Crystal & Space group & Method & States at the Fermi level [per eV per atom] \\
\hline
Au$_{7}$AgSr$_{2}$ & #115 & DFT-r2SCAN & 0.39 \\
Mn$_{23}$Tb$_{6}$ & #225 & DFT-r2SCAN & 0.44 \\
Ga$_{2}$Zn$_{4}$Sr$_{3}$ & #12 & DFT-r2SCAN & 0.58 \\
Ga$_{5}$Au$_{4}$Y$_{2}$ & #69 & DFT-r2SCAN & 0.30 \\
Ag3Au12Sn & P4/mmm & DFT-r2SCAN & 0.29 \\
Bi$_{2}$Pd$_{4}$Ca & #136 & DFT-r2SCAN & 0.39 \\
Zn$_{8}$Au$_{3}$Ag$_{2}$ & #12 & DFT-r2SCAN & 0.23 \\
BiSn$_{4}$In & #12 & DFT-r2SCAN & 0.48 \\
Ga$_{2}$Pt$_{9}$Sc & #123 & DFT-r2SCAN & 0.65 \\
In$_{3}$Cu$_{8}$Sc & #160 & DFT-r2SCAN & 0.18 \\
PdLaSr$_{2}$ & #63 & DFT-r2SCAN & 0.79 \\
BiSnCa & #63 & r2SCAN+rVV10 & 0.50 \\
Ba$_{6}$SbS$_{2}$Cl$_{3}$ & #12 & r2SCAN+rVV10 & 0.35 \\
Al$_{3}$Zn$_{4}$ & #12 & DFT-r2SCAN & 0.30 \\
Y$_{5}$GeSe$_{5}$ & #12 & r2SCAN+rVV10 & 0.20 \\
LaScSi3 & Cmcm & DFT-r2SCAN & 0.40 \\
Zn$_{5}$HfSc$_{2}$ & #139 & DFT-r2SCAN & 0.44 \\
SbN$_{2}$Te$_{2}$ & #12 & r2SCAN+rVV10 & 0.37 \\
Ta$_{3}$FeS$_{6}$ & #182 & DFT-r2SCAN & 0.32 \\
Cu$_{3}$TmBa$_{2}$O$_{7}$ & #47 & DFT-r2SCAN & 0.19 \\
ZnPtPdTi & #119 & DFT-r2SCAN & 0.20 \\
V$_{10}$Si$_{6}$B & #162 & DFT-r2SCAN & 0.58 \\
Ni$_{6}$WTi & #187 & DFT-r2SCAN & 0.40 \\
AlGa$_{2}$Pd$_{4}$Sc & #166 & DFT-r2SCAN & 0.40 \\